Calculated properties

With r²SCAN + SOC, we obtain for Tl2KCs3Br6 (C2/m, no. 12) a magnitude of the valence-band spin splitting of 0.00 meV, a spin-splitting parameter α of the valence band of 0.00 eV Å, a conduction-band spin splitting of 0.00 meV and a spin-splitting parameter α of the conduction band of 0.00 eV Å.
Calculations on ThPbTl2Se4 (P2/m, no. 10) with r²SCAN + SOC yield a magnitude of the valence-band spin splitting of 0.00 meV, a spin-splitting parameter α of the valence band of 0.00 eV Å, a conduction-band spin splitting of 0.00 meV and a spin-splitting parameter α of the conduction band of 0.00 eV Å.
With r²SCAN + SOC, we obtain for Na2CsTeCl (Cmcm, no. 63) a magnitude of the valence-band spin splitting of 0.00 meV, a spin-splitting parameter α of the valence band of 0.00 eV Å, a conduction-band spin splitting of 0.00 meV and a spin-splitting parameter α of the conduction band of 0.00 eV Å.
Calculations on C12H21ClN2O (P-1, no. 2) with r²SCAN + SOC yield a magnitude of the valence-band spin splitting of 0.00 meV, a spin-splitting parameter α of the valence band of 0.00 eV Å, a conduction-band spin splitting of 0.00 meV and a spin-splitting parameter α of the conduction band of 0.00 eV Å.
Calculations on C14H12N4PbS2 (Pc, no. 7) with r²SCAN + SOC yield a magnitude of the valence-band spin splitting of 0.00 meV, a conduction-band spin splitting of 34 meV and a spin-splitting parameter α of the conduction band of 0.24 eV Å.
With r²SCAN + SOC, we obtain for C11H7Br2N5O6 (P-1, no. 2) a magnitude of the valence-band spin splitting of 0.00 meV, a spin-splitting parameter α of the valence band of 0.00 eV Å, a conduction-band spin splitting of 0.00 meV and a spin-splitting parameter α of the conduction band of 0.00 eV Å.
With r²SCAN + SOC, we obtain for Na2Zn3(SeO3)4·2H2O (C2/c) a magnitude of the valence-band spin splitting of 0.00 meV, a spin-splitting parameter α of the valence band of 0.00 eV Å, a conduction-band spin splitting of 0.00 meV and a spin-splitting parameter α of the conduction band of 0.00 eV Å.
With r²SCAN + SOC, we obtain for C16H32In2N4 (P-1, no. 2) a magnitude of the valence-band spin splitting of 0.00 meV, a spin-splitting parameter α of the valence band of 0.00 eV Å, a conduction-band spin splitting of 0.00 meV and a spin-splitting parameter α of the conduction band of 0.00 eV Å.
With r²SCAN + SOC, we obtain for YLiRb2F6 (Fm-3m, no. 225) a magnitude of the valence-band spin splitting of 0.00 meV, a spin-splitting parameter α of the valence band of 0.00 eV Å, a conduction-band spin splitting of 0.00 meV and a spin-splitting parameter α of the conduction band of 0.00 eV Å.
With r²SCAN + SOC, we obtain for YKCs2As2 (Ibam, no. 72) a magnitude of the valence-band spin splitting of 0.00 meV, a spin-splitting parameter α of the valence band of 0.00 eV Å, a conduction-band spin splitting of 0.00 meV and a spin-splitting parameter α of the conduction band of 0.00 eV Å.
With r²SCAN + SOC, we obtain for MgP (P42/mnm) a magnitude of the valence-band spin splitting of 0.00 meV, a spin-splitting parameter α of the valence band of 0.00 eV Å, a conduction-band spin splitting of 0.00 meV and a spin-splitting parameter α of the conduction band of 0.00 eV Å.
Calculations on Sn21O6(OH)14Cl16 (R32) with r²SCAN + SOC yield a magnitude of the valence-band spin splitting of 2 meV, a conduction-band spin splitting of 67 meV and a spin-splitting parameter α of the conduction band of 0.50 eV Å.
Calculations on Sr2Na4GeP4 (Cc, no. 9) with r²SCAN + SOC yield a magnitude of the valence-band spin splitting of 0.00 meV, a spin-splitting parameter α of the valence band of 0.07 eV Å and a conduction-band spin splitting of 0.00 meV.
With r²SCAN + SOC, we obtain for C16H38N4O4 (P-1, no. 2) a magnitude of the valence-band spin splitting of 0.00 meV, a spin-splitting parameter α of the valence band of 0.00 eV Å, a conduction-band spin splitting of 0.00 meV and a spin-splitting parameter α of the conduction band of 0.00 eV Å.
With r²SCAN + SOC, we obtain for OsTl2Na2O6 (C2/m, no. 12) a magnitude of the valence-band spin splitting of 0.00 meV, a spin-splitting parameter α of the valence band of 0.00 eV Å, a conduction-band spin splitting of 0.00 meV and a spin-splitting parameter α of the conduction band of 0.00 eV Å.
Calculations on TiBa2S4 (P2_1/c, no. 14) with r²SCAN + SOC yield a magnitude of the valence-band spin splitting of 0.00 meV, a spin-splitting parameter α of the valence band of 0.00 eV Å, a conduction-band spin splitting of 0.00 meV and a spin-splitting parameter α of the conduction band of 0.00 eV Å.
Calculations on TiSbO3Cl (C2/m, no. 12) with r²SCAN + SOC yield a magnitude of the valence-band spin splitting of 0.00 meV, a spin-splitting parameter α of the valence band of 0.00 eV Å, a conduction-band spin splitting of 0.00 meV and a spin-splitting parameter α of the conduction band of 0.00 eV Å.
With r²SCAN + SOC, we obtain for SnPtS4 (P2/m, no. 10) a magnitude of the valence-band spin splitting of 0.00 meV, a spin-splitting parameter α of the valence band of 0.00 eV Å, a conduction-band spin splitting of 0.00 meV and a spin-splitting parameter α of the conduction band of 0.00 eV Å.
With r²SCAN + SOC, we obtain for AlCs3P2 (P2_1/c, no. 14) a magnitude of the valence-band spin splitting of 0.00 meV, a spin-splitting parameter α of the valence band of 0.00 eV Å, a conduction-band spin splitting of 0.00 meV and a spin-splitting parameter α of the conduction band of 0.00 eV Å.
With r²SCAN + SOC, we obtain for Ag2SnTeSe2 (Cmc21) a magnitude of the valence-band spin splitting of 12 meV, a spin-splitting parameter α of the valence band of 0.70 eV Å, a conduction-band spin splitting of 0.00 meV and a spin-splitting parameter α of the conduction band of 0.42 eV Å.
With r²SCAN + SOC, we obtain for Mo2Sr3N6 (Imm2, no. 44) a magnitude of the valence-band spin splitting of 1 meV, a conduction-band spin splitting of 6 meV and a spin-splitting parameter α of the conduction band of 0.05 eV Å.
With r²SCAN + SOC, we obtain for AuAg3O2 (R-3m, no. 166) a magnitude of the valence-band spin splitting of 0.00 meV, a spin-splitting parameter α of the valence band of 0.00 eV Å, a conduction-band spin splitting of 0.00 meV and a spin-splitting parameter α of the conduction band of 0.00 eV Å.
With r²SCAN + SOC, we obtain for C12H24Si3 (Fdd2, no. 43) a magnitude of the valence-band spin splitting of 0.00 meV and a conduction-band spin splitting of 1 meV.
Calculations on C4HN7O3 (P2_1/c, no. 14) with r²SCAN + SOC yield a magnitude of the valence-band spin splitting of 0.00 meV, a spin-splitting parameter α of the valence band of 0.00 eV Å, a conduction-band spin splitting of 0.00 meV and a spin-splitting parameter α of the conduction band of 0.00 eV Å.
With r²SCAN + SOC, we obtain for AuTl2AsBr6 (P1, no. 1) a magnitude of the valence-band spin splitting of 43 meV, a conduction-band spin splitting of 7 meV and a spin-splitting parameter α of the conduction band of 0.24 eV Å.
Calculations on SrTeO4 (Pbcn, no. 60) with r²SCAN + SOC yield a magnitude of the valence-band spin splitting of 0.00 meV, a spin-splitting parameter α of the valence band of 0.00 eV Å, a conduction-band spin splitting of 0.00 meV and a spin-splitting parameter α of the conduction band of 0.00 eV Å.
Calculations on ordered ZrSe0.5S1.5 (Pmn2_1, no. 31) with r²SCAN + SOC yield a magnitude of the valence-band spin splitting of 6 meV, a spin-splitting parameter α of the valence band of 0.25 eV Å, a conduction-band spin splitting of 0.00 meV and a spin-splitting parameter α of the conduction band of 0.10 eV Å.
Calculations on ordered Mg0.75Hg0.25O (Cmmm, no. 65) with r²SCAN + SOC yield a magnitude of the valence-band spin splitting of 0.00 meV, a spin-splitting parameter α of the valence band of 0.00 eV Å, a conduction-band spin splitting of 0.00 meV and a spin-splitting parameter α of the conduction band of 0.00 eV Å.
Calculations on Y2O6S (I-42m, no. 121) with r²SCAN + SOC yield a magnitude of the valence-band spin splitting of 0.00 meV and a conduction-band spin splitting of 0.00 meV.
With r²SCAN + SOC, we obtain for Ti(CO3)2 (P21/c) a magnitude of the valence-band spin splitting of 0.00 meV, a spin-splitting parameter α of the valence band of 0.00 eV Å, a conduction-band spin splitting of 0.00 meV and a spin-splitting parameter α of the conduction band of 0.00 eV Å.
With r²SCAN + SOC, we obtain for C4H7N3O (P21/c) a magnitude of the valence-band spin splitting of 0.00 meV, a spin-splitting parameter α of the valence band of 0.00 eV Å, a conduction-band spin splitting of 0.00 meV and a spin-splitting parameter α of the conduction band of 0.00 eV Å.
Calculations on C7H11ClN2OS (C2, no. 5) with r²SCAN + SOC yield a magnitude of the valence-band spin splitting of 0.00 meV and a conduction-band spin splitting of 0.00 meV.